Computed values

According to r2SCAN, Ba3ScZr2O9 (P-3m1) has an O 2p orbital occupancy per atom of 5.1 and an oxygen 2p band centre (filled states only, Fermi level at zero) of -1.54 eV.